Calculated properties

trigonal HfN₂Zn (space group No. 156); the study of doping limits (r2SCAN, against HSE06's band edges); n-type Fermi-level pinning position below the conduction band edge 1.11 eV; EF − EV at the p-type doping limit 1.19 eV; min(n-type doping limit below CBM, p-type doping limit above VBM) 1.11 eV
tetragonal Cu₂GeMgSe₄ (space group No. 82); the study of doping limits (r2SCAN, against HSE06's band edges); n-type Fermi-level pinning position below the conduction band edge 0.53 eV; EF − EV at the p-type doping limit 0.24 eV; min(n-type doping limit below CBM, p-type doping limit above VBM) 0.24 eV
orthorhombic inverse perovskite Ca₃GeO (space group No. 62); the study of doping limits (r2SCAN, against HSE06's band edges); n-type Fermi-level pinning position below the conduction band edge -0.29 eV; EF − EV at the p-type doping limit -0.99 eV
tetragonal Al₂GeTe (space group No. 122); the study of doping limits (r2SCAN+rVV10, against HSE06's band edges); n-type Fermi-level pinning position below the conduction band edge 0.263 eV; EF − EV at the p-type doping limit 0.22 eV
triclinic Al₇BeLi₃MgSb₄Te₈ (space group No. 1); the study of doping limits (r2SCAN+rVV10, against HSE06's band edges); n-type Fermi-level pinning position below the conduction band edge 0.84 eV; EF − EV at the p-type doping limit 0.82 eV; min(n-type doping limit below CBM, p-type doping limit above VBM) 0.82 eV